DFT results

r2SCAN+rVV10 run on HfTaPb5Te (space group P4/nmm) finished: formation energy from the elements = -0.17 eV atom⁻¹
r2SCAN+rVV10 run on Mn4 P2 Rb1 Sb1 (space group P4mm) finished: formation energy from the elements = -0.53 eV atom⁻¹